We ran r2SCAN with hybrid band edges on SiGe with an amorphous Hf<sub>0.6</sub>Y<sub>0.4</sub>O<sub>1.54</sub>N<sub>0.17</sub> overlayer (remark: a learned potential made the glass; this method failed its lab check) and found that its electron barrier height is 1.883 eV and its hole barrier height is 2.455 eV.
When 4H-SiC with an amorphous Hf<sub>0.7</sub>Nd<sub>0.3</sub>O<sub>1.85</sub> overlayer is calculated with r2SCAN with hybrid band edges (remark: a learned potential made the glass; this method failed a lab check: barrier for electrons; 4f levels left out), the electron barrier height is 0.496 eV.
We ran r2SCAN+rVV10 with HSE06 band edges on a Cr(110) contact to monolayer TiS<sub>3</sub> (remark: the sheet didn't stay whole; this method failed a lab check: a barrier's change between two contacts, against spectra) and found that its barrier height Φ<sub>Bn</sub> is -0.063 eV and its barrier height Φ<sub>Bp</sub> is 1.178 eV.
We ran r2SCAN with HSE06 band edges on Nb<sub>3</sub>Ga<sub>2</sub>/H-terminated diamond(110) (remark: this method failed its lab check) and found that its barrier height Φ<sub>Bn</sub> is 4.90 eV and its barrier height Φ<sub>Bp</sub> is 0.39 eV.
When a film of Ho(0001) on RbNdO<sub>2</sub>(0001) is calculated with r2SCAN+rVV10 with HSE06 band edges (remark: this method failed a lab check: a barrier's change between two metals on one substrate; 4f levels left out), the barrier height Φ<sub>Bn</sub> is 4.03 eV and the barrier height Φ<sub>Bp</sub> is 0.76 eV.
When Bi(0001) on MgO(001) (rock salt type) is calculated with r2SCAN+rVV10 with HSE06 band edges, the barrier height Φ<sub>Bn</sub> is 4.11 eV.
We ran r2SCAN+rVV10 with HSE06 band edges on P21/m HfTe3(001) on F-43m CdTe(110) (remark: this method failed a lab check: a barrier's change between two metals on one substrate) and found that its barrier height Φ<sub>Bn</sub> is 0.806 eV and its barrier height Φ<sub>Bp</sub> is 0.485 eV.
When a film of TiN(100) on rhombohedral LaAlO<sub>3</sub>(11-20) is calculated with r2SCAN+rVV10 with HSE06 band edges (remark: this method failed a lab check: a barrier's change between two metals on one substrate), the barrier height Φ<sub>Bn</sub> is 0.916 eV and the barrier height Φ<sub>Bp</sub> is 4.33 eV.
We ran r2SCAN with HSE06 band edges on Hf5Si3 on SiGe(001) and found that its barrier height Φ<sub>Bn</sub> is 0.59 eV and its barrier height Φ<sub>Bp</sub> is 0.45 eV.
When a film of Sb(0001) on Ta<sub>3</sub>N<sub>5</sub>(110) is calculated with r2SCAN+rVV10 with HSE06 band edges (remark: this method failed a lab check: a barrier's change between two metals on one substrate), the barrier height Φ<sub>Bn</sub> is 0.66 eV and the barrier height Φ<sub>Bp</sub> is 1.57 eV.
When V2C on β-Ga2O3(100) is calculated with r2SCAN with HSE06 band edges (remark: this method failed its lab check), the barrier height Φ<sub>Bn</sub> is 0.69 eV and the barrier height Φ<sub>Bp</sub> is 3.50 eV.
We ran r2SCAN+rVV10 with HSE06 band edges on Ni3C(10-14) (R-3c) deposited on Rb2PtCl6(100) (Fm-3m) (remark: this method failed a lab check: a barrier's change between two metals on one substrate) and found that its barrier height Φ<sub>Bn</sub> is 0.94 eV and its barrier height Φ<sub>Bp</sub> is 2.08 eV.
We ran r2SCAN+rVV10 with HSE06 band edges on Pm-3m VIr3(111) on P63/mmc MoS2(0001) (remark: this method failed a lab check: a barrier's change between two metals on one substrate) and found that its barrier height Φ<sub>Bn</sub> is 0.533 eV and its barrier height Φ<sub>Bp</sub> is 0.913 eV.
We ran r2SCAN+rVV10 with HSE06 band edges on a film of Cu(110) on Cu<sub>2</sub>ZnSiTe<sub>4</sub>(110) (remark: this method failed a lab check: a barrier's change between two metals on one substrate) and found that its barrier height Φ<sub>Bn</sub> is 0.478 eV and its barrier height Φ<sub>Bp</sub> is 0.401 eV.
When a film of TiGe<sub>2</sub>(010) on ZrS<sub>2</sub>(0001) is calculated with r2SCAN+rVV10 with HSE06 band edges (remark: this method failed a lab check: a barrier's change between two metals on one substrate), the barrier height Φ<sub>Bn</sub> is 0.22 eV and the barrier height Φ<sub>Bp</sub> is 1.45 eV.
We ran r2SCAN+rVV10 with HSE06 band edges on a film of PrHg(110) on GaAs(110) (remark: this method failed a lab check: a barrier's change between two metals on one substrate; 4f levels left out) and found that its barrier height Φ<sub>Bn</sub> is 0.63 eV and its barrier height Φ<sub>Bp</sub> is 0.68 eV.
We ran r2SCAN+rVV10 with HSE06 band edges on a film of Be(10-10) on GeAsSe(001) (remark: this method failed a lab check: a barrier's change between two metals on one substrate) and found that its barrier height Φ<sub>Bn</sub> is 0.76 eV and its barrier height Φ<sub>Bp</sub> is 1.52 eV.
When PtTe<sub>2</sub>/O-terminated diamond(111) is calculated with r2SCAN with HSE06 band edges (remark: this method failed its lab check), the barrier height Φ<sub>Bn</sub> is 3.95 eV and the barrier height Φ<sub>Bp</sub> is 1.35 eV.
We ran r2SCAN+rVV10 with HSE06 band edges on a film of MoSi<sub>2</sub>(001) on InTaO<sub>4</sub>(010) (remark: this method failed a lab check: a barrier's change between two metals on one substrate) and found that its barrier height Φ<sub>Bn</sub> is 1.01 eV and its barrier height Φ<sub>Bp</sub> is 4.35 eV.
When a film of Ir<sub>3</sub>Si<sub>4</sub>(100) on InS(101) is calculated with r2SCAN+rVV10 with HSE06 band edges (remark: this method failed a lab check: a barrier's change between two metals on one substrate), the barrier height Φ<sub>Bn</sub> is 0.26 eV and the barrier height Φ<sub>Bp</sub> is 1.63 eV.
When Ti5Ge3 on c-BN(110) is calculated with r2SCAN with HSE06 band edges (remark: this method failed its lab check), the barrier height Φ<sub>Bn</sub> is 3.21 eV and the barrier height Φ<sub>Bp</sub> is 2.57 eV.
When P-3m1 PtSe2(0001) on Fm-3m SrTe(100) is calculated with r2SCAN+rVV10 with HSE06 band edges (remark: this method failed a lab check: a barrier's change between two metals on one substrate), the barrier height Φ<sub>Bn</sub> is 1.85 eV and the barrier height Φ<sub>Bp</sub> is 0.35 eV.
When a film of Ti<sub>2</sub>AlN(0001) on Sb<sub>2</sub>S<sub>3</sub>(101) is calculated with r2SCAN+rVV10 with HSE06 band edges (remark: this method failed a lab check: a barrier's change between two metals on one substrate), the barrier height Φ<sub>Bn</sub> is 1.08 eV and the barrier height Φ<sub>Bp</sub> is 0.70 eV.
We ran r2SCAN+rVV10 with HSE06 band edges on Cmcm CrB(111) on F-43m GaP(110) (remark: this method failed a lab check: a barrier's change between two metals on one substrate) and found that its barrier height Φ<sub>Bn</sub> is 0.88 eV and its barrier height Φ<sub>Bp</sub> is 1.34 eV.
We ran r2SCAN+rVV10 with HSE06 band edges on a film of LaS(100) on CaCN<sub>2</sub>(01-12) (remark: this method failed a lab check: a barrier's change between two metals on one substrate) and found that its barrier height Φ<sub>Bn</sub> is 1.22 eV and its barrier height Φ<sub>Bp</sub> is 3.63 eV.
When amorphous In2O3 on monolayer WSe2 is calculated with r2SCAN with hybrid band edges (remark: a learned potential made the glass; this method failed its lab check), the electron barrier height is -1.745 eV and the hole barrier height is 2.335 eV.
We ran r2SCAN with HSE06 band edges on TaSi<sub>2</sub>/InP(110) (remark: this method failed a lab check: a barrier's change between two contacts on one III–V crystal; this method failed a lab check: a barrier's change between two nitrides or other such compounds on Si or Ge) and found that its barrier height Φ<sub>Bn</sub> is 0.32 eV and its barrier height Φ<sub>Bp</sub> is 1.02 eV.
We ran DFT-HSE06 on substitutional W on the Ti site at the TiSi(001)/Si(111) interface (1.95×10¹⁴ per cm²) (remark: an idealized interface; the same calculation in r2SCAN failed its lab check) and found that its Φ<sub>Bn</sub> is 0.22 eV and its φ<sub>B</sub>,p is 0.93 eV.
We ran r2SCAN+rVV10 with HSE06 band edges on P63/mmc Tl(10-10) on I4/mmm Sr3Ti2O7(001) (remark: this method failed a lab check: a barrier's change between two metals on one substrate) and found that its barrier height Φ<sub>Bn</sub> is 0.814 eV and its barrier height Φ<sub>Bp</sub> is 2.64 eV.
We ran r2SCAN+rVV10 with HSE06 band edges on a film of Co<sub>2</sub>MnGe(100) on PdS<sub>2</sub>(001) (remark: this method failed a lab check: a barrier's change between two metals on one substrate) and found that its barrier height Φ<sub>Bn</sub> is 0.456 eV and its barrier height Φ<sub>Bp</sub> is 0.450 eV.
We ran r2SCAN with HSE06 band edges on Ba/AlAs(110) (remark: this method failed a lab check: a barrier's change between two contacts on one III–V crystal; this method failed a lab check: a barrier's change between two nitrides or other such compounds on Si or Ge) and found that its barrier height Φ<sub>Bn</sub> is 0.64 eV and its barrier height Φ<sub>Bp</sub> is 1.35 eV.
We ran r2SCAN with HSE06 band edges on Au<sub>2</sub>Pb/Ge(110) (remark: this method failed its lab check) and found that its barrier height Φ<sub>Bn</sub> is 0.67 eV and its barrier height Φ<sub>Bp</sub> is -0.02 eV.